Task: estimate the r2SCAN+rVV10 result for La2I2Cl (R-3m).
Answer: formation energy -1.8 eV per atom

Q: What does r2SCAN with HSE06 band edges give for a substitutional Nb impurity at the Ti site in TiGe2O6 (C2/c) (remark: further charges may be stable)?
A: The unpaired electron count at charge +1 is 0.00 and the unpaired electron count at charge 0 is 1.

Task: estimate the HSE result for Pb4GeSe3Te2 (R3m) (lattice parameters set to Pb4SnSe3Te2 values) (remark: doubtful: the cells may differ in a second way, such as a distortion that only some of them made, so their differences needn't come from the stated change; without LO-TO splitting).
Answer: maximum zone-center phonon frequency (no LO-TO splitting) 153 cm^-1

Task: estimate the r2SCAN+rVV10 result for Pb2BaCs2S4 (C2/m).
Answer: electron m* (∥ b) 0.21 m_0, me* at 8° from the ab-plane normal 0.81 m_0 and me* at 8° from a 3.2 m_0